* Zn7Se5Te2 in R3m: DFT-r2SCAN cell volume (hexagonal axes, Z = 3) 1023 Å³
* post-perovskite CaPtO3: B3LYP cell volume 235.0 Å³, number of formula units Z 4, volume per atom 11.75 Å³
* Mg2Sc3CrS8 in R-3m: DFT-r2SCAN conventional cell volume (hexagonal axes, Z = 3) 879.5 Å³
* scandium trifluoride in I-4: DFT-r2SCAN volume of the unit cell 325.8 Å³, number of atoms in the cell 32
* Ru3As2 in P-1: r2SCAN+rVV10 unit-cell volume (Z = 16) 1193 Å³, volume per atom 14.91 Å³
* BaCuAs in P63/mmc: DFT-PBE conventional cell volume (Z = 2) 153.1 Å³, volume per atom 25.52 Å³
* MoReTc2 in P42/mmc: DFT-r2SCAN conventional cell volume 119.0 Å³, number of atoms in the cell 8
* YbCrPoO6 in P-31c: DFT-r2SCAN volume of the unit cell 227.3 Å³, number of atoms in the cell 18
* Zr5Al4 in P63/mcm: DFT-r2SCAN unit-cell volume 357.5 Å³, number of atoms in the cell 18, volume per atom 19.86 Å³
* BaSrAgSbO6 in I-4: LAK conventional cell volume 288.9 Å³, number of formula units Z 2, volume per atom 14.44 Å³
* KLaTcO4 in C2/m: DFT-r2SCAN volume of the unit cell 395.6 Å³, number of formula units Z 4
* Hf3V2C3N2 in I4/mmm: MACE-MPA-0 (machine-learned potential) cell volume V (20 atoms) 219.8 Å³, volume per atom 10.99 Å³
* CmPtAs in P-6m2: DFT-r2SCAN cell volume V (3 atoms) 63.45 Å³
* SrNi5 in Cmcm: DFT-r2SCAN volume of the conventional unit cell 362.4 Å³, number of atoms in the cell 24
* Zn2SnGeO6 in R3: MACE-MPA-0+D3(BJ) (machine-learned potential) conventional cell volume (hexagonal axes) 326.8 Å³, number of formula units Z 3
* NbTaN2 in Imm2: PET-MAD-S 1.6 (machine-learned potential) volume of the conventional unit cell 86.56 Å³, number of formula units Z 2
* CdHg3Se2Te2 in Pm: PET-OMAD-S (machine-learned potential) cell volume (8 atoms) 252.4 Å³, volume per atom 31.55 Å³
* GaHf4S8 in R-3m: DFT-r2SCAN conventional cell volume (hexagonal axes, 39 atoms) 952.4 Å³, volume per atom 24.42 Å³
* GaAlSbAs in Pm: PET-MAD-S 1.6 (machine-learned potential) cell volume (8 atoms) 207.5 Å³, volume per atom 25.94 Å³
* IrGe in Pnma: DFT-r2SCAN conventional cell volume 125.0 Å³, number of formula units Z 4
* LaCuC2 in Amm2: DFT-PBEsol conventional cell volume (Z = 2) 112.2 Å³
* Na4Mn3TiSe8 in R-3m: DFT-r2SCAN cell volume (hexagonal axes) 1035 Å³, number of atoms in the cell 48, volume per atom 21.56 Å³
* TiVNb6 in P4/mmm: r2SCAN+SOC cell volume V 138.6 Å³, number of atoms in the cell 8
* MgBe2P2 in P-3m1: r2SCAN+rVV10 unit cell volume 71.05 Å³, number of atoms in the cell 5
* cesium hexachloroiridate in Fm-3m: DFT-PBEsol volume of the unit cell 1034 Å³, number of formula units Z 4, volume per atom 28.72 Å³
* Ba2Pt4CuSb3 in P-4m2: DFT-r2SCAN unit-cell volume (10 atoms) 231.4 Å³
* InTe2 in P63/mmc: rVV10 unit cell volume (6 atoms) 193.9 Å³
* Ba2AlSb in Amm2: DFT-PBE unit cell volume (Z = 2) 303.3 Å³
* α-Sn in Fd-3m: GFN1-xTB (tight binding) unit cell volume (8 atoms) 275.4 Å³
* ZnAl2GeAs4 in I-42m: DFT-r2SCAN volume of the unit cell (16 atoms) 363.5 Å³
* BaSr in Pm-3m: BLYP cell volume 112.2 Å³, number of formula units Z 1, volume per atom 56.12 Å³
* HfZr2In9 in Fmmm: SG4 unit-cell volume (Z = 4) 1043 Å³